Simulation summary

When hexagonal Nb3PRe3Si2 (P-62m, No. 189) is calculated with PBE, the average volume per atom is 15.0 Å3/atom.